DFT results

crystal & symmetry & case & functional & remark & surface electron affinity (EA) [eV] & experimental value \\
\hline
BeTe & F-43m & (100) surface, ending in half a plane of Be over Te, from the bulk band edges & DFT-r2SCAN & - & 2.8 & - \\
Bi3GaS6 & Cmc21 & (110) surface, ending in S over Bi, from the bulk band edges & r2SCAN+rVV10 & - & 4.4 & - \\
SrMnSbF (101) surface & P4/nmm & top layer Sr, then MnF, from the bulk band edges & DFT-r2SCAN & - & 2.0 & - \\
NdTiO3 & Pnma & (100) surface, ending in 2 O over Nd, from the bulk band edges & r2SCAN+U & 4f levels left out & 2.3 & - \\
STO (SrTiO$_3$) & P4mm & (110) facet, top layer a half-occupied layer of O, then SrTiO, from the bulk band edges & DFT-r2SCAN & - & 4.0 & SrTiO3 (perovskite, Pm-3m): surface electron affinity = 4.1 eV \\
Sr$_3$MnSi$_2$O$_8$ (11$\bar{2}$0) surface & P$\bar{3}$m1 & top layer 2 O, then Sr$_3$MnSi$_2$O$_4$, from the bulk band edges & DFT-HSE06 & - & 1.1 & - \\
Mg$_6$S$_5$Se (010) surface & C2/m & d$_{slab}$ = 11.1 Å & DFT-PBEsol & - & 3.4 & - \\
ordered Mg$_{0.5}$Zn$_{0.5}$O (11$\bar{2}$0) surface & P3m1 & top layer MgZnO$_2$, then MgZnO$_2$, from the bulk band edges & DFT-r2SCAN & - & 3.5 & - \\
NaGaBr4 & Pnma & (010) surface, ending in half a plane of Br over NaGaBr2, from the bulk band edges & r2SCAN+rVV10 & - & 3.6 & - \\